Within HSE06, zinc orthotellurate (C2/c, monoclinic) is found to have a calculated minimum direct energy gap of 3.52 eV, a calculated band gap with SOC of 3.24 eV and a calculated minimum direct band gap with spin-orbit coupling of 3.52 eV.